Computed values

According to r2SCAN, against HSE06's band edges, Cd$_\text{Si}$ in α-silicon nitride has a peak of the defect's emission of 3.53 eV and a defect's classical barrier to capture of 4.18 eV.